## tetragonal Hg2AgZr5 (P-4m2)
r2SCAN meta-GGA results
magnetic moment: 0.36 μ_B/atom

## triclinic V2O3F3 (P1)
HSE06 hybrid DFT results
calculated direct band gap: 3.02 eV

## monoclinic Ga3RuDy3 (C2/m)
r2SCAN meta-GGA results
average volume per atom: 21.7 Å^3/atom

## NaRhF6 (R-3)
HISS results
maximum site-projected spin moment: 1.262 Bohr magnetons